First-principles data

According to r²SCAN+rVV10, Mg2Sn2AsP3 (C2) has an isochoric heat capacity (50 K) of 48.0 J/(mol K), an isochoric heat capacity (100 K) of 100.0 J/(mol K), an isochoric heat capacity (200 K) of 158.4 J/(mol K), an isochoric heat capacity (298 K) of 178.4 J/(mol K), an isochoric heat capacity (600 K) of 193.6 J/(mol K) and an isochoric heat capacity (1000 K) of 197.6 J/(mol K).
According to r²SCAN+rVV10, hexagonal ordered Ga$_{0.5}$Al$_{0.5}$Te (P-6m2) has an isochoric heat capacity (50 K) of 19.4 J/(mol K), an isochoric heat capacity (100 K) of 32.8 J/(mol K), an isochoric heat capacity (200 K) of 43.4 J/(mol K), an isochoric heat capacity (298 K) of 46.6 J/(mol K), an isochoric heat capacity (600 K) of 49.0 J/(mol K) and an isochoric heat capacity (1000 K) of 49.6 J/(mol K).
At the r2SCAN meta-GGA level, tetragonal Zr$_3$Ge (P4$_2$/n) shows an isochoric heat capacity (50 K) of 29.2 J/(mol K), an isochoric heat capacity (100 K) of 66.8 J/(mol K), an isochoric heat capacity (200 K) of 89.6 J/(mol K), an isochoric heat capacity (298 K) of 94.8 J/(mol K), an isochoric heat capacity (600 K) of 98.4 J/(mol K) and an isochoric heat capacity (1000 K) of 99.2 J/(mol K).
According to r2SCAN meta-GGA, tetragonal CuAgPO$_4$ (I-4) has an isochoric heat capacity (50 K) of 33.6 J/(mol K), an isochoric heat capacity (100 K) of 65.1 J/(mol K), an isochoric heat capacity (200 K) of 102.9 J/(mol K), an isochoric heat capacity (298 K) of 125.3 J/(mol K), an isochoric heat capacity (600 K) of 156.1 J/(mol K) and an isochoric heat capacity (1000 K) of 167.3 J/(mol K).
According to r2SCAN meta-GGA, fergusonite-type europium orthotantalate (EuTaO4) has an isochoric heat capacity (50 K) of 20.4 J/(mol K), an isochoric heat capacity (100 K) of 51.6 J/(mol K), an isochoric heat capacity (200 K) of 93.0 J/(mol K), an isochoric heat capacity (298 K) of 115.2 J/(mol K), an isochoric heat capacity (600 K) of 138.6 J/(mol K) and an isochoric heat capacity (1000 K) of 145.2 J/(mol K).
According to r²SCAN+rVV10, orthorhombic HfGeS$_4$ (Cmc2$_1$) has an isochoric heat capacity (50 K) of 29.4 J/(mol K), an isochoric heat capacity (100 K) of 73.2 J/(mol K), an isochoric heat capacity (200 K) of 118.2 J/(mol K), an isochoric heat capacity (298 K) of 133.2 J/(mol K), an isochoric heat capacity (600 K) of 145.2 J/(mol K) and an isochoric heat capacity (1000 K) of 148.2 J/(mol K).
According to r²SCAN+rVV10, orthorhombic Cs$_2$Te$_2$ (Pbam) has an isochoric heat capacity (50 K) of 73.2 J/(mol K), an isochoric heat capacity (100 K) of 90.8 J/(mol K), an isochoric heat capacity (200 K) of 97.2 J/(mol K), an isochoric heat capacity (298 K) of 98.8 J/(mol K), an isochoric heat capacity (600 K) of 99.6 J/(mol K) and an isochoric heat capacity (1000 K) of 99.6 J/(mol K).
At the r²SCAN+rVV10 level, BaC2O4·2H2O (P21/c) shows an isochoric heat capacity (50 K) of 39 J/(mol K), an isochoric heat capacity (100 K) of 88 J/(mol K), an isochoric heat capacity (200 K) of 140 J/(mol K), an isochoric heat capacity (298 K) of 174 J/(mol K), an isochoric heat capacity (600 K) of 234 J/(mol K) and an isochoric heat capacity (1000 K) of 270 J/(mol K).
At the r2SCAN meta-GGA level, monoclinic SrPdP$_2$O$_8$ (C2/c) shows an isochoric heat capacity (50 K) of 30 J/(mol K), an isochoric heat capacity (100 K) of 80 J/(mol K), an isochoric heat capacity (200 K) of 152 J/(mol K), an isochoric heat capacity (298 K) of 198 J/(mol K), an isochoric heat capacity (600 K) of 260 J/(mol K) and an isochoric heat capacity (1000 K) of 283 J/(mol K).
At the r2SCAN meta-GGA level, CaTi(BO3)2 (R-3) shows an isochoric heat capacity (50 K) of 15 J/(mol K), an isochoric heat capacity (100 K) of 56 J/(mol K), an isochoric heat capacity (200 K) of 119 J/(mol K), an isochoric heat capacity (298 K) of 157 J/(mol K), an isochoric heat capacity (600 K) of 211 J/(mol K) and an isochoric heat capacity (1000 K) of 233 J/(mol K).
According to r2SCAN meta-GGA, 6H-AlCaSi has an isochoric heat capacity (50 K) of 15.6 J/(mol K), an isochoric heat capacity (100 K) of 38.7 J/(mol K), an isochoric heat capacity (200 K) of 59.7 J/(mol K), an isochoric heat capacity (298 K) of 66.9 J/(mol K), an isochoric heat capacity (600 K) of 72.6 J/(mol K) and an isochoric heat capacity (1000 K) of 74.1 J/(mol K).
At the r2SCAN meta-GGA level, epsilon-cobalt (Co) (P4$_1$32) shows an isochoric heat capacity (50 K) of 5.3 J/(mol K), an isochoric heat capacity (100 K) of 14.1 J/(mol K), an isochoric heat capacity (200 K) of 21.1 J/(mol K), an isochoric heat capacity (298 K) of 23.1 J/(mol K), an isochoric heat capacity (600 K) of 24.5 J/(mol K) and an isochoric heat capacity (1000 K) of 24.8 J/(mol K). Experiment gives Co (P63/mmc) a heat capacity of 24.7 J/(mol K) (273 to 373 K).
According to r2SCAN meta-GGA, orthorhombic zirconia (ZrO2) (Pnma) has an isochoric heat capacity (50 K) of 5.4 J/(mol K), an isochoric heat capacity (100 K) of 19.2 J/(mol K), an isochoric heat capacity (200 K) of 42.6 J/(mol K), an isochoric heat capacity (298 K) of 55.8 J/(mol K), an isochoric heat capacity (600 K) of 69.0 J/(mol K) and an isochoric heat capacity (1000 K) of 72.6 J/(mol K). Measurements on ZrO2 (phase not stated) find a heat capacity of 56.7 J/(mol K) (ceramic, 293 K).
At the r2SCAN meta-GGA level, kesterite CZTSe (Cu2ZnSnSe4) shows an isochoric heat capacity (50 K) of 74.4 J/(mol K), an isochoric heat capacity (100 K) of 140.0 J/(mol K), an isochoric heat capacity (200 K) of 180.8 J/(mol K), an isochoric heat capacity (298 K) of 190.4 J/(mol K), an isochoric heat capacity (600 K) of 197.6 J/(mol K) and an isochoric heat capacity (1000 K) of 198.4 J/(mol K).
At the r2SCAN meta-GGA level, ScGe (Cmcm) shows an isochoric heat capacity (50 K) of 9.8 J/(mol K), an isochoric heat capacity (100 K) of 28.6 J/(mol K), an isochoric heat capacity (200 K) of 42.6 J/(mol K), an isochoric heat capacity (298 K) of 46.4 J/(mol K), an isochoric heat capacity (600 K) of 49.0 J/(mol K) and an isochoric heat capacity (1000 K) of 49.6 J/(mol K).
According to r²SCAN+U, rhombohedral VCrSc$_2$O$_6$ (R3) has an isochoric heat capacity (50 K) of 11 J/(mol K), an isochoric heat capacity (100 K) of 54 J/(mol K), an isochoric heat capacity (200 K) of 140 J/(mol K), an isochoric heat capacity (298 K) of 186 J/(mol K), an isochoric heat capacity (600 K) of 231 J/(mol K) and an isochoric heat capacity (1000 K) of 242 J/(mol K).
According to r²SCAN+rVV10, Ba2SeS (Pmmn) has an isochoric heat capacity (50 K) of 46.8 J/(mol K), an isochoric heat capacity (100 K) of 78.8 J/(mol K), an isochoric heat capacity (200 K) of 93.6 J/(mol K), an isochoric heat capacity (298 K) of 96.8 J/(mol K), an isochoric heat capacity (600 K) of 99.2 J/(mol K) and an isochoric heat capacity (1000 K) of 99.6 J/(mol K).
At the r²SCAN+rVV10 level, CsAgCl2 (P4/nmm) shows an isochoric heat capacity (50 K) of 58.4 J/(mol K), an isochoric heat capacity (100 K) of 82.0 J/(mol K), an isochoric heat capacity (200 K) of 94.4 J/(mol K), an isochoric heat capacity (298 K) of 97.2 J/(mol K), an isochoric heat capacity (600 K) of 99.2 J/(mol K) and an isochoric heat capacity (1000 K) of 99.6 J/(mol K).
At the r2SCAN meta-GGA level, trigonal Ti$_2$Al$_2$BaO$_8$ (P-3) shows an isochoric heat capacity (50 K) of 46 J/(mol K), an isochoric heat capacity (100 K) of 104 J/(mol K), an isochoric heat capacity (200 K) of 182 J/(mol K), an isochoric heat capacity (298 K) of 230 J/(mol K), an isochoric heat capacity (600 K) of 291 J/(mol K) and an isochoric heat capacity (1000 K) of 311 J/(mol K).
At the r2SCAN meta-GGA level, orthorhombic CdLi$_2$SiO$_4$ (Pnma) shows an isochoric heat capacity (50 K) of 19.2 J/(mol K), an isochoric heat capacity (100 K) of 48.0 J/(mol K), an isochoric heat capacity (200 K) of 104.0 J/(mol K), an isochoric heat capacity (298 K) of 137.6 J/(mol K), an isochoric heat capacity (600 K) of 178.4 J/(mol K) and an isochoric heat capacity (1000 K) of 191.2 J/(mol K).
At the r2SCAN meta-GGA level, Ba2CuWO6 (I4/mmm) shows an isochoric heat capacity (50 K) of 46 J/(mol K), an isochoric heat capacity (100 K) of 104 J/(mol K), an isochoric heat capacity (200 K) of 171 J/(mol K), an isochoric heat capacity (298 K) of 203 J/(mol K), an isochoric heat capacity (600 K) of 235 J/(mol K) and an isochoric heat capacity (1000 K) of 244 J/(mol K).
According to r2SCAN meta-GGA, orthorhombic NiLa$_3$ (Pnma) has an isochoric heat capacity (50 K) of 68.8 J/(mol K), an isochoric heat capacity (100 K) of 90.0 J/(mol K), an isochoric heat capacity (200 K) of 97.2 J/(mol K), an isochoric heat capacity (298 K) of 98.4 J/(mol K), an isochoric heat capacity (600 K) of 99.6 J/(mol K) and an isochoric heat capacity (1000 K) of 99.6 J/(mol K).
At the r2SCAN meta-GGA level, monoclinic lanthanum fluoride molybdate (LaMoO4F) (C2/m) shows an isochoric heat capacity (50 K) of 38.5 J/(mol K), an isochoric heat capacity (100 K) of 77.0 J/(mol K), an isochoric heat capacity (200 K) of 118.3 J/(mol K), an isochoric heat capacity (298 K) of 137.2 J/(mol K), an isochoric heat capacity (600 K) of 161.0 J/(mol K) and an isochoric heat capacity (1000 K) of 169.4 J/(mol K).
At the r²SCAN+rVV10 level, rhombohedral TbRbS$_2$ (R-3m) shows an isochoric heat capacity (50 K) of 33.6 J/(mol K), an isochoric heat capacity (100 K) of 65.2 J/(mol K), an isochoric heat capacity (200 K) of 88.0 J/(mol K), an isochoric heat capacity (298 K) of 94.0 J/(mol K), an isochoric heat capacity (600 K) of 98.4 J/(mol K) and an isochoric heat capacity (1000 K) of 99.2 J/(mol K).